When Li₂PbGeS₄ [I4̄2m] is calculated with vdW-DF2, the unit cell volume is 367.8 Å³ and the number of atoms in the cell is 16.
When K2PBr5 [I4mm] is calculated with DFT-r2SCAN, the unit cell volume is 540.4 Å³, the number of formula units Z is 2 and the volume per atom is 33.78 Å³.